Calculated properties

Within PET-MAD-S 1.6 (machine-learned potential), Nb₂VCN₂ [I4/mmm] is found to have an elastic tensor component C44 of 74.37 GPa, a Poisson's ratio (Voigt–Reuss–Hill average) of 0.314, an isotropic aggregate V_P of 7.361 km s⁻¹, a shear sound speed (polycrystalline) of 3.835 km s⁻¹ and an elastic Debye temperature θ_D of 584.2 K.
SrInGa intermetallic [P3m1] was studied in PET-MAD-S 1.6 (machine-learned potential) (remark: doubtful: it relaxed to a cell whose proportions differ from the given one's by over 8%), where its elastic tensor component C44 equals 25.78 GPa, its Poisson's ratio (Voigt–Reuss–Hill average) equals 0.192, its isotropic aggregate V_P equals 3.920 km s⁻¹, its shear sound speed (polycrystalline) equals 2.422 km s⁻¹ and its elastic Debye temperature θ_D equals 259.8 K.
Within PET-OMAD-S (machine-learned potential), cristobalite-type BPO4 [I-4] (at 8 GPa) is found to have an elastic tensor component C44 of 84.02 GPa, a Poisson's ratio (Voigt–Reuss–Hill average) of 0.194, an isotropic aggregate V_P of 7.589 km s⁻¹, a shear sound speed (polycrystalline) of 4.677 km s⁻¹ and an elastic Debye temperature θ_D of 726.4 K.
Li2CaMgBr6 [R3] was studied in PET-MAD-S 1.6+D3(BJ) (machine-learned potential), where its elastic tensor component C44 equals 17.01 GPa, its maximum zone-centre vibrational frequency of the computational cell equals 304.4 cm-1, its Poisson's ratio (Voigt–Reuss–Hill average) equals 0.241, its isotropic aggregate V_P equals 3.577 km s⁻¹, its shear sound speed (polycrystalline) equals 2.090 km s⁻¹ and its elastic Debye temperature θ_D equals 235.0 K.
Within SevenNet-0 (machine-learned potential), the strontium calcium zinc nitride SrCaZnN₂ [I4mm] is found to have an elastic tensor component C44 of 20.43 GPa, a Poisson's ratio (Voigt–Reuss–Hill average) of 0.290, an isotropic aggregate V_P of 5.039 km s⁻¹, a shear sound speed (polycrystalline) of 2.739 km s⁻¹ and an elastic Debye temperature θ_D of 347.3 K.
NiPtAl₂ intermetallic [Fm3̄m] was studied in DFT-PBEsol, where its elastic tensor component C44 equals 101.9 GPa, its ħω_p (directional average) equals 7.287 eV, its (ρλ)_avg over directions equals 7.892 10⁻¹⁶ Ω m² and its Poisson's ratio (Voigt–Reuss–Hill average) equals 0.382.
Ba₃GeTe₄ [P4/mmm] was studied in MACE-MPA-0 (machine-learned potential), where its elastic tensor component C44 equals 9.27 GPa, its Poisson's ratio (Voigt–Reuss–Hill average) equals 0.269, its isotropic aggregate V_P equals 3.293 km s⁻¹, its shear sound speed (polycrystalline) equals 1.852 km s⁻¹ and its elastic Debye temperature θ_D equals 178.6 K.
V₂Ir₃Ag intermetallic [P4/mmm] was studied in PET-OMAD-S (machine-learned potential), where its elastic tensor component C44 equals 90.72 GPa, its Poisson's ratio (Voigt–Reuss–Hill average) equals 0.336, its isotropic aggregate V_P equals 4.753 km s⁻¹, its shear sound speed (polycrystalline) equals 2.365 km s⁻¹ and its elastic Debye temperature θ_D equals 327.5 K.
the yttrium gallium fluoride YGaF₆ [R3̄] was studied in PET-MAD-S 1.6 (machine-learned potential), where its elastic tensor component C44 equals 40.65 GPa, its Poisson's ratio (Voigt–Reuss–Hill average) equals -0.003, its isotropic aggregate V_P equals 3.467 km s⁻¹, its shear sound speed (polycrystalline) equals 2.455 km s⁻¹ and its elastic Debye temperature θ_D equals 324.4 K.
the yttrium silver selenide Y₅AgSe₈ [I4̄] was studied in PET-MAD-S 1.6 (machine-learned potential), where its elastic tensor component C44 equals 25.06 GPa, its Poisson's ratio (Voigt–Reuss–Hill average) equals 0.355, its isotropic aggregate V_P equals 3.601 km s⁻¹, its shear sound speed (polycrystalline) equals 1.705 km s⁻¹ and its elastic Debye temperature θ_D equals 199.1 K.
Within MACE-MPA-0 (machine-learned potential), the sodium silver indium chloride NaAg₂InCl₆ [R3] is found to have an elastic tensor component C44 of 4.78 GPa, a Poisson's ratio (Voigt–Reuss–Hill average) of 0.391, an isotropic aggregate V_P of 3.049 km s⁻¹, a shear sound speed (polycrystalline) of 1.288 km s⁻¹ and an elastic Debye temperature θ_D of 146.8 K.
Within PET-OMat-S (machine-learned potential), HfCo₂Al₅ intermetallic [I4/mmm] is found to have an elastic tensor component C44 of 95.35 GPa, a Poisson's ratio (Voigt–Reuss–Hill average) of 0.202, an isotropic aggregate V_P of 6.364 km s⁻¹, a shear sound speed (polycrystalline) of 3.889 km s⁻¹ and an elastic Debye temperature θ_D of 525.3 K.